GaInCu2S4 (I-4), interstitial Cu diffusion, ion charge: 1, path: the easiest that leads in all three directions by r2SCAN on a learned potential's paths → migration energy for three-dimensional diffusion 0.24 eV